DFT results

Within r²SCAN, tetragonal BiGa2S4 in #126 (absolute temperature 300 K) is found to have an intragrain lattice thermal conductivity along a for a grain size of 100 nm of 1.8 W/m·K, a b-axis lattice thermal conductivity of a single 100 nm grain of 1.8 W/m·K and a phonon thermal conductivity in the c direction inside one 100 nm grain of 4.3 W/m·K.

Within r²SCAN, rhombohedral Y8As3NSe4 in #166 is found to have a volume per atom of 23.1 A^3/atom.

Within HSE, B migration by the vacancy mechanism in GaAs (zinc-blende, on Ga's site, paired with a vacancy of Ga, charge -3) (remark: this method missed its lab check) is found to have a three-dimensional diffusion barrier of 3.13 eV.

tetragonal Cr4MnAl in #123 was studied in r²SCAN, where its absorption cross section per particle volume (C_abs/V) for a small sphere immersed in water, 400 to 700 nm equals 9.7 μm²/μm³ and its absorption cross section per particle volume (C_abs/V) for a small sphere immersed in water, 700 to 1350 nm equals 3.8 μm²/μm³.